At the HSE level, MgBeGe2As4 (I-4, tetragonal) shows a net spin moment of 0.00 μB per atom.

At the r2SCAN+U level, CuZnIrO4 (Imma, orthorhombic) shows a net spin moment of 0.00 μB per atom.